First-principles data

| formula | space group | functional | electron density of states mass [m_e] | effective density of conduction states at 300 K [per cm³] | distance to the next conduction band of its spin [eV] | distance to the conduction bottom of the other spin [eV] | hole mass [m_e] | hole density of states mass [m_e] |
|---|---|---|---|---|---|---|---|---|
| Cs2KGdI6 | #225 | r2SCAN+rVV10 | 24 | 2.9e+21 | 0.04 | 0.71 | 1.6 | 5.7 |